- CsLiAs (C2/m): r2SCAN+rVV10 shifted to the HSE06 gap long-wavelength limit of the optical refractive index n_∞ 2.58, optical permittivity ε_opt 6.65, n(589 nm) 3.10, long-wavelength birefringence 0.268, birefringence value (Δn) at λ = 589 nm 0.333, direct absorption onset at α = 1 μm⁻¹ 1.82 eV